RbK2NpF6 in P21/c | r2SCAN | volume of the conventional unit cell (Z = 2): 415.2 Å³
CuInGaTe4 in P222 | PBEsol | volume of the conventional unit cell (Z = 1): 210.4 Å³
InGa2As3 in P3m1 | r2SCAN+rVV10 | volume of the conventional unit cell: 146.4 Å³ | number of atoms in the cell: 6
CaAlGe3 in P-3m1 | r2SCAN | volume of the conventional unit cell (10 atoms): 226.9 Å³
InSbSe3 in C2/m | r2SCAN+D3(BJ) | volume of the conventional unit cell (Z = 4): 522.0 Å³
KTaCl6 in I-4 | r2SCAN+rVV10 | volume of the conventional unit cell: 459.2 Å³ | number of formula units Z: 2 | volume per atom: 28.70 Å³
hcp Ir | PET-OMat-S (machine-learned potential) | volume of the conventional unit cell: 29.13 Å³ | number of atoms in the cell: 2
LaCu2 in P6/mmm | WC | volume of the conventional unit cell: 59.85 Å³ | number of formula units Z: 1 | volume per atom: 19.95 Å³
SnSiGe2 in R3m | PET-OMat-S (machine-learned potential) | volume of the conventional unit cell (hexagonal axes): 619.6 Å³ | number of formula units Z: 6 | volume per atom: 25.82 Å³
Tl2Mo4O13 in P6_3 | r2SCAN+U | volume of the conventional unit cell: 663.9 Å³ | number of atoms in the cell: 38
La2PdIrIn4 in Amm2 | r2SCAN | volume of the conventional unit cell: 377.4 Å³ | number of atoms in the cell: 16 | volume per atom: 23.59 Å³
La2CoAg in P2_1/m | PBEsol | volume of the conventional unit cell (8 atoms): 193.1 Å³ | volume per atom: 24.13 Å³
Nb3V2Cr in Cmmm | PET-OMat-S (machine-learned potential) | volume of the conventional unit cell: 187.4 Å³ | number of formula units Z: 2
Sr2Ca3Ir2 in C2/m | HSE06 | volume of the conventional unit cell (14 atoms): 415.5 Å³
AgCrSnSe2S2 in Imm2 | r2SCAN | volume of the conventional unit cell: 623.0 Å³ | number of atoms in the cell: 28 | volume per atom: 22.25 Å³
Rb2PaOs3O12 in C2 | r2SCAN | volume of the conventional unit cell: 563.4 Å³ | number of atoms in the cell: 36
CoAlCl6 in C2/c | r2SCAN+rVV10 | volume of the conventional unit cell (32 atoms): 667.3 Å³
C16H12N2O8PtS4 in P-1 | rVV10 | volume of the conventional unit cell (43 atoms): 482.5 Å³ | volume per atom: 11.22 Å³
ZrTiGe2Si2 in C2 | PET-MAD-S 1.6 (machine-learned potential) | volume of the conventional unit cell: 195.1 Å³ | number of formula units Z: 2
CoCu3Al4 in P3m1 | PBE | volume of the conventional unit cell: 109.0 Å³ | number of atoms in the cell: 8
CaSb2O6 in C2/m | optB86b-vdW | volume of the conventional unit cell (18 atoms): 254.6 Å³
C14H16N2O6 in P2_1/c | r2SCAN+rVV10 | volume of the conventional unit cell: 671.1 Å³ | number of atoms in the cell: 76
Cu23CrO24 in P-1 | r2SCAN+U | volume of the conventional unit cell: 520.8 Å³ | number of formula units Z: 1
ordered Cd0.75Zn0.25S0.5Se0.5 in R3m | Stillinger-Weber (force field) | volume of the conventional unit cell (hexagonal axes): 599.7 Å³ | number of atoms in the cell: 24
Li8LaMg48Sc7O64 in I4/mmm | r2SCAN | volume of the conventional unit cell: 2435 Å³ | number of atoms in the cell: 256 | volume per atom: 9.510 Å³
Au3Bi in Pmmn | PBE | volume of the conventional unit cell: 171.5 Å³ | number of atoms in the cell: 8 | volume per atom: 21.44 Å³
KGdO2 in R-3m | HSE06 | volume of the conventional unit cell (hexagonal axes, 12 atoms): 200.5 Å³
L12 Pd3Pb | PBE0 | volume of the conventional unit cell (Z = 1): 67.20 Å³
AgLi2CuS2 in P-6m2 | MACE-MPA-0 (machine-learned potential) | volume of the conventional unit cell: 100.4 Å³ | number of formula units Z: 1
Hf4AgCu in P4/mmm | r2SCAN | volume of the conventional unit cell (Z = 1): 117.0 Å³
Ti3SnH in Pm-3m | MACE-MPA-0 (machine-learned potential) | volume of the conventional unit cell: 72.00 Å³ | number of atoms in the cell: 5
ZrTi5N4 in C2/m | revTPSS | volume of the conventional unit cell: 237.2 Å³ | number of formula units Z: 2